Computed values

* intermetallic Pt6AuZn5 [Immm, no. 71]: DFT (r2SCAN) plasma frequency 6.14 eV, root-mean-square Fermi velocity 9.25 ×10⁵ m/s, ρ_0λ product 12.7 ×10⁻¹⁶ Ω m², minimum plasma energy ħω_p 5.50 eV, largest principal value of ω_p 7.06 eV, ρ_0λ along the best axis 9.99 ×10⁻¹⁶ Ω m²
* Sc2Pt2Al3Si (scandium platinum aluminum silicide) [Cm, no. 8]: DFT (r2SCAN) plasma frequency 3.49 eV, root-mean-square Fermi velocity 5.59 ×10⁵ m/s, ρ_0λ product 24.9 ×10⁻¹⁶ Ω m², minimum plasma energy ħω_p 2.33 eV, largest principal value of ω_p 4.29 eV, ρ_0λ along the best axis 16.9 ×10⁻¹⁶ Ω m²
* RuGe2 [C2/m]: DFT (r2SCAN) plasma frequency 1.18 eV, root-mean-square Fermi velocity 2.30 ×10⁵ m/s, ρ_0λ product 90.4 ×10⁻¹⁶ Ω m², minimum plasma energy ħω_p 0.84 eV, largest principal value of ω_p 1.61 eV, ρ_0λ along the best axis 57.4 ×10⁻¹⁶ Ω m²
* Na2ScPaS4 (sodium scandium protactinium sulfide) [P2/m, no. 10]: DFT (r2SCAN) plasma frequency 1.15 eV, root-mean-square Fermi velocity 1.70 ×10⁵ m/s, ρ_0λ product 64.3 ×10⁻¹⁶ Ω m², minimum plasma energy ħω_p 0.17 eV, largest principal value of ω_p 1.58 eV, ρ_0λ along the best axis 36.8 ×10⁻¹⁶ Ω m²
* intermetallic TaNb6Mo2 [C2/m, no. 12]: DFT (r2SCAN) plasma frequency 6.12 eV, root-mean-square Fermi velocity 4.81 ×10⁵ m/s, ρ_0λ product 7.00 ×10⁻¹⁶ Ω m², minimum plasma energy ħω_p 5.34 eV, largest principal value of ω_p 7.22 eV, ρ_0λ along the best axis 4.94 ×10⁻¹⁶ Ω m²
* Pt6SnSb [P4/mmm]: DFT (r2SCAN) plasma frequency 3.02 eV, root-mean-square Fermi velocity 3.92 ×10⁵ m/s, ρ_0λ product 22.4 ×10⁻¹⁶ Ω m², minimum plasma energy ħω_p 2.55 eV, largest principal value of ω_p 3.22 eV, ρ_0λ along the best axis 19.4 ×10⁻¹⁶ Ω m²
* intermetallic PtCuZn2 [Pmmn, no. 59]: DFT (r2SCAN) plasma frequency 7.27 eV, root-mean-square Fermi velocity 9.40 ×10⁵ m/s, ρ_0λ product 9.37 ×10⁻¹⁶ Ω m², minimum plasma energy ħω_p 5.86 eV, largest principal value of ω_p 8.32 eV, ρ_0λ along the best axis 7.40 ×10⁻¹⁶ Ω m²
* As4 Co2 Hf1 Pd2 Zr2 [Pm, no. 6]: DFT (r2SCAN) plasma frequency 0.95 eV, root-mean-square Fermi velocity 1.45 ×10⁵ m/s, ρ_0λ product 88.1 ×10⁻¹⁶ Ω m², minimum plasma energy ħω_p 0.89 eV, largest principal value of ω_p 1.01 eV, ρ_0λ along the best axis 81.2 ×10⁻¹⁶ Ω m²